Simulation summary

With r2SCAN meta-GGA, we obtain for AgAuF<sub>6</sub> (space group P312) (calculated at 300 K) a lattice thermal conductivity of 1.3 W/(m K), an isotopically pure lattice thermal conductivity of 1.3 W/(m K), a lattice thermal conductivity in 100 nm grains of 1.2 W/(m K), a lattice thermal diffusivity of 0.54 mm²/s, an isochoric heat capacity of 2.43 MJ/(m³ K) and a heat capacity weighted anharmonic linewidth percent of frequency of 5.9.
Calculations on Zr<sub>4</sub>IrAu (space group P4/mmm) with r2SCAN meta-GGA yield a states at Fermi level with spin-orbit coupling of 0.60 per eV per atom.